Simulation summary

DFT (r2SCAN) predicts that the La-Ag-Zn-Al compound La2Ag3ZnAl4 in P-4m2 has a maximum ρλ over the transport axes of 21.2 ×10⁻¹⁶ Ω m².